DFT results

At the r²SCAN level, the (010) facet of gadolinium ruthenium boride GdRu2B2 (Fddd, no. 70) shows a surface energy σ of 2.12 J/m².
According to r²SCAN+rVV10, the (311) facet of zinc-blende BAs (remark: may be polar) has a surface energy σ of 2.14 J/m².
At the r²SCAN level, the (110) facet of TiRu2Al intermetallic (P4/mmm, no. 123) (4.3-Å-thick slab) shows a surface energy σ of 2.61 J/m².
At the r²SCAN level, the (11-22) surface of ZnGeTeO6 (P-31c) shows a surface energy σ of 1.03 J/m².
At the MACE-MPA-0 (machine-learned potential) level, the (110) facet of rhodium cobalt selenide Rh2CoSe6 (C2/m, no. 12) (14.3-Å-thick slab) shows a surface energy σ of 0.84 J/m².
According to r²SCAN+rVV10, the (201) surface of SrBiBS4 (C2/m) has a surface energy σ of 0.35 J/m².
At the r²SCAN level, the (111) surface of fluorite-type PtSn2 (Fm-3m) shows a surface energy σ of 0.56 J/m².
According to r²SCAN, the (110) facet of barium yttrium fluoride BaYF5 (C2/c, no. 15) (outermost layer F, subsurface Ba) has a surface energy σ of 0.55 J/m².
According to r²SCAN, the (101) facet of AgAlSi2AsP3 (P1, no. 1) (remark: may be polar) has a surface energy σ of 0.90 J/m².
According to r²SCAN+rVV10, the (132) facet of ordered CdTe0.8Se0.2 (I-4, no. 82) has a surface energy σ of 0.39 J/m².
According to r²SCAN, the (011) facet of NdAsO4 (P21/c, no. 14) has a surface energy σ of 0.61 J/m².
According to r²SCAN, the (310) surface of AuHg2 (I4/mcm) has a surface energy σ of 0.38 J/m².
At the r²SCAN+rVV10 level, the (111) facet of CO2-I shows a surface energy σ of 0.13 J/m².
According to r²SCAN+rVV10, the (010) facet of K4ZnBi2 intermetallic (C2221, no. 20) (outermost layer a half-occupied layer of K, subsurface K2Zn) has a surface energy σ of 0.28 J/m².
According to r²SCAN, the (311) facet of Ti16Ru15Ag intermetallic (Fm-3m, no. 225) has a surface energy σ of 2.85 J/m².
At the r²SCAN level, the (101) facet of barium chromium arsenide BaCr2As2 (I4/mmm, no. 139) (outermost layer As, subsurface Cr) shows a surface energy σ of 0.95 J/m².